DFT results

Zr(10-10) on a hexagonal GaN(10-10) substrate
functional: r²SCAN+rVV10 with HSE06 band edges
remark: this method failed a lab check: a barrier's change between two metals on one substrate
n-SBH: 1.16 eV
p-SBH: 2.04 eV